CuAuGa2O4 (P-6m2), copper vacancy (VCu) | r2SCAN with HSE06 band edges | transition level above valence band (0/-1) 0.06 eV | transition level below conduction band (0/-1) 1.43 eV
YAG (Y3Al5O12), substitutional hafnium impurity at the yttrium site (HfY) | HSE06 (remark: further charges may be stable) | transition level above valence band (+1/0) 5.50 eV | transition level below conduction band (+1/0) 0.81 eV
AgIn2PSe2 (I-4m2), indium vacancy (VIn) | HSE06 (remark: further charges may be stable) | transition level above valence band (+1/-1) 0.63 eV | transition level below conduction band (+1/-1) 0.23 eV | transition level above valence band (-1/-2) 0.81 eV | transition level below conduction band (-1/-2) 0.04 eV
baddeleyite-type HfO2, carbon–sulfur defect pair (CO–SO) | r2SCAN (remark: a level of C_O–S_O may be missing) | transition level above valence band (+2/+1) 1.70 eV | transition level above valence band (+1/0) 2.38 eV | transition level above valence band (0/-2) 3.02 eV
Mg3CdTe4 (P-43m), substitutional neodymium impurity at the cadmium site (NdCd) | HSE06 (remark: further charges may be stable; 4f levels left out) | transition level above valence band (+1/0) 2.71 eV | transition level below conduction band (+1/0) 0.04 eV
corundum (Al2O3), chlorine–silicon defect pair (ClO–SiAl) | HSE06 | transition level above valence band (+2/0) 6.08 eV | transition level below conduction band (+2/0) 2.02 eV | transition level above valence band (0/-1) 7.21 eV | transition level below conduction band (0/-1) 0.90 eV
Al2CS (I-42d), Al vacancy | HSE06 (remark: further charges may be stable) | transition level above valence band (+3/+2) 0.31 eV | transition level below conduction band (+3/+2) 2.22 eV | transition level above valence band (+2/+1) 0.88 eV | transition level below conduction band (+2/+1) 1.65 eV | transition level above valence band (+1/-1) 1.33 eV | transition level below conduction band (+1/-1) 1.19 eV
Ga2TeSe2 (I41md), substitutional fluorine impurity at the tellurium site (FTe) | DD-RSH-CAM | transition level above valence band (+1/0) 1.50 eV | transition level below conduction band (+1/0) 1.45 eV | transition level above valence band (0/-1) 1.63 eV | transition level below conduction band (0/-1) 1.32 eV
Ba5Sb4 (Cmce), substitutional germanium impurity at the antimony site (GeSb), 8f site at (0, 0.11, 0.61) | HSE06 (remark: further charges may be stable) | transition level above valence band (0/-1) 0.14 eV | transition level below conduction band (0/-1) 0.58 eV
HfSiO4 (I41/amd), titanium–vacancy defect pair (TiHf–VHf) | HSE06 (remark: the host may rearrange around Ti_Hf–v_Hf(+1)) | transition level above valence band (+1/0) 0.94 eV | transition level below conduction band (+1/0) 6.30 eV
GaAlF6 (R-3), substitutional vanadium impurity at the gallium site | HSE06 | transition level above valence band (+2/+1) 1.23 eV | transition level below conduction band (+2/+1) 7.70 eV | transition level above valence band (+1/0) 3.42 eV | transition level below conduction band (+1/0) 5.50 eV | transition level above valence band (0/-1) 7.22 eV | transition level below conduction band (0/-1) 1.71 eV
Rb2Zn2AsP (P-6m2), zinc vacancy (VZn), Wyckoff 1f, x = 2/3, y = 1/3, z = 0.5 | r2SCAN+rVV10 with HSE06 band edges (remark: further charges may be stable) | transition level above valence band (-1/-2) 1.15 eV | transition level below conduction band (-1/-2) 0.03 eV
CuGaTeS (Cc), copper vacancy (VCu) | r2SCAN with HSE06 band edges | transition level above valence band (0/-1) 0.04 eV | transition level below conduction band (0/-1) 1.59 eV
LiVO2(TeO3) (P212121), antisite lithium on the tellurium sublattice (Li_Te) | r2SCAN with HSE06 band edges | transition level above valence band (+1/-1) 1.66 eV | transition level below conduction band (+1/-1) 2.36 eV | transition level above valence band (-1/-3) 1.88 eV | transition level below conduction band (-1/-3) 2.14 eV
InAl7N8 (Cm), nitrogen vacancy (VN), Wyck. 4b, frac. coords. 0.03 0.27 0.19 | r2SCAN with HSE06 band edges (remark: further charges may be stable) | transition level above valence band (0/-1) 4.46 eV | transition level below conduction band (0/-1) 0.07 eV
BaGeTeO6 (P-6c2), Ge on Te's site | DD-RSH-CAM | transition level above valence band (+1/-1) 2.80 eV | transition level below conduction band (+1/-1) 4.18 eV | transition level above valence band (-1/-2) 4.00 eV | transition level below conduction band (-1/-2) 2.98 eV
Sc2S3 (P-1), scandium vacancy (VSc), atomic position 2i: 0.33, 0.75, 0.75 | r2SCAN with HSE06 band edges (remark: further charges may be stable) | transition level above valence band (+1/-1) 0.57 eV | transition level below conduction band (+1/-1) 1.66 eV | transition level above valence band (-1/-3) 0.57 eV | transition level below conduction band (-1/-3) 1.66 eV
Ca4MgSi2N6 (Fddd), interstitial hydrogen (H_i) | HSE06 | transition level above valence band (+1/-1) 2.31 eV | transition level below conduction band (+1/-1) 1.34 eV
bixbyite In2O3 (Ia-3), interstitial arsenic (As_i) | r2SCAN with HSE06 band edges | transition level above valence band (+5/+3) 0.55 eV | transition level below conduction band (+5/+3) 2.04 eV | transition level below conduction band (+1/0) 0.03 eV
Cd4BeSe5 (I-4), substitutional fluorine impurity at the selenium site (FSe), Wyckoff site 8g, x = 0.09, y = 0.82, z = 0.78 | r2SCAN+rVV10 with HSE06 band edges | transition level above valence band (+1/-1) 1.41 eV | transition level below conduction band (+1/-1) 0.56 eV
CsErCdTe3 (Cmcm), Cs vacancy | DD-RSH-CAM (remark: 4f levels left out) | transition level above valence band (0/-1) 0.05 eV | transition level below conduction band (0/-1) 2.51 eV
HgGa4P4Se (R3m), substitutional lanthanum impurity at the mercury site (LaHg) | r2SCAN with HSE06 band edges | transition level above valence band (+1/-1) 1.38 eV | transition level below conduction band (+1/-1) 0.25 eV
LiAlTe2 (I-42d), Si on Al's site | r2SCAN+rVV10 with HSE06 band edges | transition level above valence band (+1/0) 1.88 eV | transition level below conduction band (+1/0) 1.20 eV | transition level above valence band (0/-1) 2.09 eV | transition level below conduction band (0/-1) 0.99 eV
ilmenite-type MgGeO3 (R-3), Ge on Mg's site | HSE06 (remark: further charges may be stable) | transition level above valence band (+2/0) 4.07 eV | transition level below conduction band (+2/0) 1.86 eV
ilmenite-type MgSnO3 (R-3), interstitial hydrogen (H_i) | r2SCAN with HSE06 band edges (remark: further charges may be stable) | transition level above valence band (+1/-1) 4.38 eV | transition level below conduction band (+1/-1) 0.13 eV
ThNF (R-3m), interstitial N | HSE06 | transition level above valence band (+1/0) 0.90 eV | transition level below conduction band (+1/0) 2.38 eV | transition level above valence band (0/-1) 1.04 eV | transition level below conduction band (0/-1) 2.25 eV
wurtzite AlN (P63mc), Be on Al's site next to S on N's site | r2SCAN | transition level above valence band (+1/0) -0.17 eV
C-type Dy2O3, interstitial hydrogen (H_i) | HSE06 (remark: 4f levels left out) | transition level above valence band (+1/-1) 3.43 eV | transition level below conduction band (+1/-1) 2.05 eV
LaCuS2 (P21/c), interstitial Cu | r2SCAN with HSE06 band edges | transition level above valence band (+1/-1) 2.04 eV | transition level below conduction band (+1/-1) 0.15 eV
CaIn2O4 (Fd-3m), N on O's site | HSE06 | transition level above valence band (+3/+1) 0.35 eV | transition level below conduction band (+3/+1) 3.21 eV | transition level above valence band (+1/0) 0.96 eV | transition level below conduction band (+1/0) 2.60 eV | transition level above valence band (0/-1) 2.15 eV | transition level below conduction band (0/-1) 1.41 eV
Na14Cd2O9 (P-3), substitutional nitrogen impurity at the oxygen site (NO), Wyckoff site 6g, x = 0.04, y = 0.69, z = 0.66 | r2SCAN with HSE06 band edges | transition level above valence band (+1/0) 0.83 eV | transition level below conduction band (+1/0) 2.05 eV | transition level above valence band (0/-1) 2.56 eV | transition level below conduction band (0/-1) 0.33 eV
olivine-type Ca2SiSe4, selenium vacancy (VSe), 8d: 0.17, 0.54, 0.26 | HSE06 (remark: further charges may be stable) | transition level above valence band (+2/+1) 1.17 eV | transition level below conduction band (+2/+1) 2.28 eV | transition level above valence band (+1/0) 1.36 eV | transition level below conduction band (+1/0) 2.10 eV